{"compound": "orthorhombic SrPdAg2In", "space_group": "No. 44", "method": "DFT (r2SCAN)", "energy above hull [meV/atom]": 90, "cohesive energy [eV/atom]": 3.17, "states at Fermi level [per eV per atom]": 0.44, "unenhanced Sommerfeld coefficient [mJ/(mol K²)]": 5.15, "density [g/cm³]": 7.53}
{"compound": "monoclinic Sr8Ga2Sn", "space_group": "No. 12", "method": "DFT (r2SCAN)", "energy above hull [meV/atom]": 41, "cohesive energy [eV/atom]": 2.47, "states at Fermi level [per eV per atom]": 0.39, "unenhanced Sommerfeld coefficient [mJ/(mol K²)]": 10.0, "density [g/cm³]": 3.70, "formation energy with spin-orbit coupling [eV/atom]": -0.353}